According to HISS, tetragonal perovskite SrHfO3 (+1.5% biaxial strain in the (100) plane) has a computed bandgap of 6.4 eV. In the lab, unstrained SrHfO3 (cubic perovskite, Pm-3m) shows a band gap of 6.1 eV.
At the DFT-HSE06 level, RbTlIn2Se4 (I422) shows a computed bandgap of 3.0 eV.
At the DFT-HSE06 level, KCu(HSeO3)2Br (P2/c, monoclinic) shows a computed bandgap of 3.3 eV.
At the SCAN level, VSe4 (P4/mcc, tetragonal) (on the lattice of NbSe4) shows a computed bandgap of 0.0 eV.